DFT results

When CaAgSb2 in P4/nmm is calculated with r²SCAN+rVV10, the density is 6.48 g/cm³.
When HfBa₂O₄ in I4/mmm, #139 is calculated with PBEsol, the density is 7.49 g/cm³ and the energy above competing phases is -10 meV/atom.
When SmK₃Br₆ in R3, #146 is calculated with r²SCAN+rVV10, the density is 3.30 g/cm³ and the energy above competing phases is 51 meV/atom.
When Sc₃Te₂S₂ in C2/m, #12 is calculated with r2SCAN, the density is 4.52 g/cm³, the energy above competing phases is 51 meV/atom, the cohesive energy is 5.00 eV/atom and the states at Fermi level is 0.30 per eV per atom.
When ordered Ba₀.₂₅Ca₀.₇₅HN in I4mm, #107 is calculated with r2SCAN, the density is 3.324 g/cm³, the mean distance to the nearest neighbour is 1.456 Å, the lattice constant a is 5.175 Å, the lattice constant c is 11.85 Å, the mean distance from Ba to its 10 nearest neighbours is 2.654 Å and the mean distance from Ca to its 10 nearest neighbours is 2.591 Å.
When amorphous Hf72Sr28 oxide is calculated with r²SCAN+rVV10 (remark: a learned potential made the glass), the density is 7.87 g/cm³.
We ran r2SCAN on Ga₉Mn₂Ba in P6/mmm, #191 and found that its density is 6.44 g/cm³.
We ran r²SCAN+rVV10 on Ru2IrO7 in Pnna and found that its density is 8.04 g/cm³, its energy above competing phases is 56 meV/atom, its cohesive energy is 5.09 eV/atom and its states at Fermi level is 0.13 per eV per atom.
When Cr₂CoCuTe₆ in P3m1, #156 is calculated with r²SCAN+rVV10, the density is 6.73 g/cm³, the energy above competing phases is 33 meV/atom, the cohesive energy is 3.46 eV/atom and the states at Fermi level is 0.36 per eV per atom.
We ran r²SCAN+rVV10 on Co₂TaAs₃ in Pmn2₁, #31 and found that its density is 9.97 g/cm³, its energy above competing phases is 39 meV/atom, its cohesive energy is 4.94 eV/atom and its states at Fermi level is 0.31 per eV per atom.
We ran r2SCAN on Cs3BaInSn3 in C2/c and found that its density is 4.78 g/cm³, its energy above competing phases is 51 meV/atom and its cohesive energy is 2.46 eV/atom.
When WRuO₄N in C2/m, #12 is calculated with r²SCAN+rVV10, the density is 7.23 g/cm³, the energy above competing phases is 85 meV/atom and the cohesive energy is 5.99 eV/atom.
We ran r²SCAN+rVV10 on Li2NiIn in F-43m and found that its density is 5.37 g/cm³, its energy above competing phases is 76 meV/atom, its cohesive energy is 2.88 eV/atom and its states at Fermi level is 0.45 per eV per atom.
When TiAu₂Te₆ in P-3m1, #164 is calculated with r²SCAN+D4, the density is 8.14 g/cm³, the energy above competing phases is 83 meV/atom and the states at Fermi level is 0.54 per eV per atom.
When CuNi₃Ge₃Si in Pm, #6 is calculated with r²SCAN+rVV10, the density is 7.61 g/cm³ and the states at Fermi level is 0.338 per eV per atom.
We ran r²SCAN+rVV10 on amorphous Si95Ca5 oxynitride with 66% N (remark: a learned potential made the glass) and found that its density is 2.870 g/cm³, its Young's modulus is 179 GPa, its mean coordination of the cations is 4.13, its mean bond length is 1.773 Å and its formation energy is -1.64 eV/atom.
We ran PBEsol on HgIr₂Tb₂ in C2/c, #15 and found that its density is 14.37 g/cm³, its energy above competing phases is 63 meV/atom and its states at Fermi level is 0.33 per eV per atom.
We ran r²SCAN+rVV10 on AgCuMgSiTe3Se in P1 and found that its density is 5.19 g/cm³, its energy above competing phases is 62 meV/atom and its cohesive energy is 3.40 eV/atom.
We ran r2SCAN on GeSi7 in P63mc and found that its density is 2.74 g/cm³, its energy above competing phases is 16 meV/atom and its cohesive energy is 4.55 eV/atom.
Experiment gives HfSi2 (Cmcm) a density of 8 g/cm³. When HfSi2 in Fddd is calculated with PBEsol, the density is 8.26 g/cm³, the energy above competing phases is 46 meV/atom and the states at Fermi level is 0.31 per eV per atom.
As measured, BaSnS3 (monoclinic) has a density of 4.14 g/cm³ (experimental). When BaSnS3 in Pnma is calculated with r²SCAN+rVV10, the density is 4.79 g/cm³, the energy above competing phases is -18 meV/atom and the cohesive energy is 4.36 eV/atom.
We ran r²SCAN+rVV10 on OsHfTe in F-43m, #216 and found that its density is 13.32 g/cm³, its energy above competing phases is 290 meV/atom, its cohesive energy is 6.39 eV/atom and its states at Fermi level is 0.01 per eV per atom.
We ran r2SCAN on Pt₅Sr₃Ba in Cmcm, #63 and found that its density is 9.53 g/cm³, its energy above competing phases is 88 meV/atom, its cohesive energy is 4.82 eV/atom and its states at Fermi level is 0.33 per eV per atom.
We ran r²SCAN+rVV10 on Ti₆CdN₄ in Cmcm, #63 and found that its density is 5.89 g/cm³, its energy above competing phases is 101 meV/atom, its cohesive energy is 6.03 eV/atom and its states at Fermi level is 0.41 per eV per atom.